Calculated properties

Task: estimate the r²SCAN result for UCuSn [P63mc].
Answer: −ΔE_rxn with H2O(s) 3.41 eV per molecule

Q: What does r²SCAN give for Mg3Nb6O9F2 [P-3m1]?
A: The volumetric mass density is 5.57 g/cm^3, the decomposition energy (negative if stable) is 96 meV per atom, the energy of cohesion is 6.19 eV per atom and the DOS at the Fermi level is 0.06 per eV per atom.

Task: estimate the r²SCAN result for LiN [Immm].
Answer: plasma energy (minimum over polarisation directions) 2.13 eV, α_sol (flat surface) 45 % and light transmittance τv of a layer of thickness 200 nm under daylight illumination 0.0 %

Q: What does GGA-PBEsol give for the Pb_Sb defect (4-fold site) in Ni2AuAlSb2 [R3m] (1 out of 8)?
A: The density of states N(E) averaged over approximately EF ± 0.4 eV is 0.416 states/eV per atom.

Task: estimate the r²SCAN result for K3ZrBBr10 [R3m].
Answer: ΔEf -1.50 eV per atom

Q: What does r²SCAN+rVV10 give for ReF3 [Pm-3m]?
A: The volumetric mass density is 6.16 g/cm^3, the decomposition energy (negative if stable) is 443 meV per atom, the energy of cohesion is 4.29 eV per atom and the DOS at the Fermi level is 0.38 per eV per atom.

Q: What does GGA-PBE give for Ni3GeSi2 [Pmmn]?
A: The Debye temperature ΘD from the average sound velocity is 416.8 K.

Q: What does r²SCAN give for Fe2CrVO6 [R3]?
A: The computed minimum direct band gap is 0.26 eV.

Task: estimate the r²SCAN result for Tl4OF2 [C2/m].
Answer: clamped-ion permittivity ε∞ computed with the r2SCAN functional 6.72

Task: estimate the GGA-PBEsol result for RbO [P63/mmc].
Answer: volume 20.5 Å³/atom

Task: estimate the r²SCAN+rVV10 result for Si2N2IBr [C2].
Answer: net magnetic moment μ 0.00 μB per atom

Q: What does MACE-MPA-0 (machine-learned potential) give for ZrTi3O8 [P2/m]?
A: The ΔEf is -3.23 eV per atom.